When La8SiBi5 (space group I-4, tetragonal) is calculated with r2SCAN+rVV10, the modulus of rigidity is 27.9 GPa, the Young's modulus is 70.5 GPa, the Poisson coefficient is 0.26, the mass per unit volume is 7.79 g/cm3, the modulus of hydrostatic compression is 49.2 GPa and the universal anisotropy index A^U is 0.34.
We ran r²SCAN on AuSb2P (space group Pmm2) and found that its average Bader charge of Au is -0.56 e, its average Bader charge of Sb is 0.62 e and its average Bader charge of P is -0.68 e.